compound	symmetry	case	lab value	method	result
Sc2Te3	R-3	-	-	r²SCAN+rVV10 shifted to the HSE06 gap	zero-frequency electronic refractive index 3.32; electronic dielectric constant 11.0; index of refraction at 589 nm 3.92; zero-frequency electronic birefringence Δn(0) 0.005; birefringence Δn at 589 nm 1.031; energy at which direct absorption first reaches 1 per micrometre 1.13 eV
Y3Bi2Te	Immm	-	-	r²SCAN+rVV10	Y-4d N(EF) per eV per Y atom 0.52; Bi-6s N(EF) per eV per Bi atom 0.003; Bi-6p N(EF) per eV per Bi atom 0.087; Te-5s N(EF) per eV per Te atom 0.003; Te-5p N(EF) per eV per Te atom 0.054
Sr2SnS3	Immm	-	-	r²SCAN+rVV10	closest Sn–S contact distance 2.97 Å; closest Sr–S contact distance 2.97 Å
ordered Sb2Se1.5Te1.5	Cm, no. 8	ultrathin sheet, 1 ML	bulk Sb2Se1.5Te1.5 (alloy): optical gap = 0.09 eV (optical properties)	DFT-LDA	calculated E_gap 0.57 eV
ordered AlSb0.125As0.875	F-43m, no. 216	-	-	r²SCAN	thermal-expansion term (dE_g/dT)_TE at room temperature 0.01 meV/K; lattice expansion contribution to the zero-point renormalization of the band gap 7 meV; band gap shift at room temperature due to zero-point and thermal lattice expansion 8 meV
zirconium tantalum carbide (ZrTa2C)	Cmmm, no. 65	-	-	SevenNet-l3i5 (machine-learned potential)	V/N 16.8 Å3/atom
NaH2AsO4·H2O	P2_12_12_1, no. 19	-	NaH2AsO4(H2O) (phase not stated): density = 2530 kg/m³ (298 K)	r²SCAN	energy above hull (E_hull) 0.0 meV atom⁻¹; cohesive energy per atom 3.83 eV/atom; density 2.73 g/cc
(NH4)2SrFe(CN)6	P2_1/c, no. 14	-	-	r²SCAN+rVV10	hole effective mass along the b axis 8.1 m₀; effective mass of holes at 5° to the a-axis 9.5 m₀; hole effective mass at 5° from the normal to the ab plane 47 m₀
intermetallic NbMn4Ni15	P4/mmm, no. 123	-	-	r²SCAN	calculated E_gap 0.00 eV
Ba2CaIn2O6	I4/mmm	-	-	r²SCAN	occupation n_2p per O atom 5.2; oxygen 2p band centre (filled states only, valence band top at zero) -1.79 eV
Al2 Ca1 Ge2 O8	P-3, no. 147	-	-	r²SCAN	electron effective mass in the ab plane 0.44 m₀; me*[001] 0.49 m₀
intermetallic ZrVAl	P4mm, no. 99	-	-	r²SCAN	ħω_p (intraband, unscreened) 2.87 eV; minimum principal-axis bare plasma energy ħω_p,min 1.62 eV; energy of the lowest-lying plasmon 17.26 eV; total solar absorptance of an opaque surface 42 %; visible light transmittance of a 10 nm film 20 %; bandwidth of hyperbolic dispersion 0.00 eV
Ba4 Pd4 Se1 Te3	Imm2, no. 44	under biaxial strain of +2% in the (010) plane	-	r²SCAN	lowest zone-centre optic mode frequency (negative when imaginary) 36.88 cm^-1
zirconium iridium phosphide (Zr2Ir4P3)	P-62m, no. 189	-	-	r²SCAN	N(EF) including spin-orbit coupling 0.20 per eV per atom; SOC-corrected cohesive energy 6.24 eV/atom
strontium ytterbium tantalum oxide (Sr2YbTaO6)	P2_1/c, no. 14	-	-	r²SCAN	absolute value of the spin moment μS at the Yb site (SOC included) 0.86 Bohr magnetons
Cd5 Hg2 S6 Se1	Imm2, no. 44	+2% strain along [100], no Poisson relaxation	-	GGA-PBEsol	lowest zone-centre optic mode frequency (negative when imaginary) 22.98 cm^-1
barium ruthenium carbide (BaRu2C2)	Fddd, no. 70	-	-	r²SCAN	mean interband ε″ (800–2500 nm) 19
cesium lanthanum sulfide (CsLaS2)	P6_3/mmc, no. 194	-	-	r²SCAN	incompressibility 39 GPa
strontium calcium tin nitride (Sr2Ca5Sn3N2)	Cmmm, no. 65	-	-	r²SCAN	optical reflectivity R at 450 nm 37 %; optical reflectivity R at 550 nm 40 %; optical reflectivity R at 633 nm 35 %; optical reflectivity R at 650 nm 35 %
Mg5SeS4	I4/mmm	Fe on Mg's site, site 2a at 0 0 0	-	r²SCAN with HSE06 band edges	spectral width of the emission at room temperature (e⁻ capture, initial q = +1) 0.37 eV
cerium nickel vanadium oxide (CeNiV2O8)	P-3m1, no. 164	-	-	HSE	calculated minimum direct band gap 3.08 eV
intermetallic LaMgZn17	R3m, no. 160	-	-	r²SCAN	La-5d N(EF) per eV per La atom 0.60; La-4f N(EF) per eV per La atom 0.088; Zn-3d N(EF) per eV per Zn atom 0.005
lanthanum tungsten oxide (LaWO5)	P-1, no. 2	-	-	r²SCAN+rVV10	calculated minimum direct band gap 3.22 eV
intermetallic Sc4Ir3In	P4/mmm, no. 123	-	-	r²SCAN	worst-axis ρ0λ 17.9 ×10⁻¹⁶ Ω m²; spin polarization of the current 16 %
magnesium iron cobalt phosphide (MgFeCoP2)	I-4m2, no. 119	-	-	r²SCAN	CIELAB lightness L* 73; redness (a*) 6; CIELAB b* 13; chroma in the CIE L*a*b* colour space 15
BaZnO2 (barium zinc oxide)	P3_121, no. 152	-	-	derived from HSE06, and from the study of self-trapping (r²SCAN, with the carrier's self-interaction removed), with any spin-orbit correction	calculated separation of the self-trapped hole level from the CBM (any SOC correction included in the gap) 3.12 eV
gadolinium cobalt silicide (GdCoSi)	Pnma, no. 62	-	-	r²SCAN	modulus of elasticity in shear 65 GPa; Young's modulus of elasticity 159 GPa
Bi1 Ge1 I6 K1	P312, no. 149	-	-	PET-OMat-S+D3(BJ) (machine-learned potential)	enthalpy of formation -0.92 eV/atom
wurtzite indium monoantimonide	P6_3mc, no. 186	C atom occupying a Sb lattice site (C_Sb)	-	HSE	acceptor ionization energy (0/-) 0.03 eV; (0/-) CTL below the CBM 0.34 eV
Zr3RuGa3Ge2	P-62m	-	-	r²SCAN	occupation n_4p per Ga atom 2.2; centroid of the occupied Ga 4p PDOS (EF = 0) -4.23 eV; occupation n_4s per Ge atom 1.2; centroid of the occupied Ge 4s PDOS (EF = 0) -9.86 eV; occupation n_4p per Ge atom 2.9; centroid of the occupied Ge 4p PDOS (EF = 0) -3.98 eV
Y2CoRuGa	Imm2	-	-	r²SCAN	avg. spin mag. moment per Co (own + induced) 1.51 Bohr magnetons
intermetallic Ag14AuSn	Amm2, no. 38	-	-	r²SCAN	occupation n_5p per Sn atom 3.2; centroid of the occupied Sn 5p PDOS (EF = 0) -3.67 eV